DFT results

At the WC level, As4GeMg2Sn in I-4 shows a V/N of 26.5 A^3/atom.